- Sc₄BI₅ (C2/m, #12): r2SCAN+rVV10 ρ 4.88 g/cm3, formation energy ΔE_cp relative to the most competing phases -12 meV atom⁻¹, E_coh per atom 4.19 eV atom⁻¹, Fermi-level density of states 0.49 per eV per atom
- HgCo₂O₄ (Fd-3m, #227), spin-paired calculation: r2SCAN ρ 8.53 g/cm3, E_coh per atom 4.06 eV atom⁻¹
- NiRhAl (P3m1, #156): MACE-MPA-0 (machine-learned potential) min. optical phonon freq. at Γ (imag. as negative) 97.22 cm-1
- K₄OBr₂ (I4/mmm, #139): r2SCAN+rVV10 formation enthalpy -1.66 eV atom⁻¹
- beryllium dichloride (P3₁21, #152): r2SCAN (remark: doubtful) reciprocal of the direction-averaged inverse hole effective mass 4.782 m0
- TiMoZrC (P6₃mc, #186): PBEsol min. optical phonon freq. at Γ (imag. as negative) -63.94 cm-1
- NaSnP (P6₃mc, #186): rev-vdW-DF2 formation enthalpy -0.34 eV atom⁻¹
- CdThBr₆ (P-31c, #163): HSE06 theoretical electronic band gap 4.69 eV